DFT results

- orpiment (As2S3), point defect v(S), site 4e at 0.39 0.62 0.9: r2SCAN+rVV10 with HSE06 band edges (remark: further charges may be stable) FWHM at 300 K of the luminescence from electron capture by a centre of charge +2 0.47 eV
- orthorhombic SnHfO4 (Cmmm), point defect Al(Sn): r2SCAN with HSE06 band edges FWHM at 300 K of the luminescence from electron capture by a centre of charge 0 0.70 eV
- monoclinic ZnCa5O6 (C2/m), point defect O(i): r2SCAN with HSE06 band edges PL band width W(300 K) for hole capture by the -1 state 0.81 eV
- monoclinic ScSr3P3 (P21/c), point defect S(P), site 4e at 0.38 0.08 0.66: r2SCAN+rVV10 with HSE06 band edges (remark: further charges may be stable) PL band width W(300 K) for hole capture by the 0 state 0.25 eV